Formula  Space group  Functional  Result  experimental value
YAu₄ intermetallic  I4/mmm  DFT-PBEsol  mass density 14.79 g/cm³; average nearest-neighbor distance 2.737 angstrom; a-axis length 6.559 angstrom; cell parameter along the c axis 4.578 angstrom; mean bond length between the Y site and its 8 nearest neighbours 3.003 angstrom  -
CaIn₂ intermetallic  R3̄m  DFT (r2SCAN)  mass density 5.038 g/cm³; average nearest-neighbor distance 3.110 angstrom; a-axis length 3.857 angstrom; cell parameter along the c axis 20.70 angstrom; mean bond length between the In site and its 7 nearest neighbours 3.257 angstrom  -
Ba₅Ca₃Cd₂ intermetallic  P1  DFT (r2SCAN)  mass density 3.661 g/cm³; average nearest-neighbor distance 3.455 angstrom; a-axis length 7.700 angstrom; b lattice parameter 7.857 angstrom; cell parameter along the c axis 8.331 angstrom; mean Ca–neighbor distance (2 nearest neighbors) 3.407 angstrom  -
CaHf₄N₆ (calcium hafnium nitride)  C2/m  DFT (r2SCAN)  mass density 9.73 g/cm³; ΔE vs. competing phases 87 meV/atom; energy of cohesion 6.89 eV atom⁻¹  -
Mn2Ir2Al  I4/mmm  DFT (r2SCAN)  mass density 12.45 g/cm³; energy of cohesion 5.50 eV atom⁻¹; electronic density of states at the Fermi level N(EF) 0.24 per eV per atom  -
HfMo₂O₆ (hafnium molybdenum oxide)  R32  DFT (r2SCAN)  mass density 6.64 g/cm³; ΔE vs. competing phases 318 meV/atom; energy of cohesion 6.21 eV atom⁻¹; electronic density of states at the Fermi level N(EF) 0.21 per eV per atom  -
Bi2O2(TeO3)  Aem2  r2SCAN+rVV10  mass density 7.97 g/cm³; ΔE vs. competing phases -14 meV/atom; energy of cohesion 4.06 eV atom⁻¹  density = 7.78 g/cm³ (smirnite, specific gravity)
NaYV₂O₆ (sodium yttrium vanadium oxide)  Pmc2₁  DFT (r2SCAN)  mass density 4.88 g/cm³; ΔE vs. competing phases 19 meV/atom; energy of cohesion 6.08 eV atom⁻¹; electronic density of states at the Fermi level N(EF) 0.16 per eV per atom  -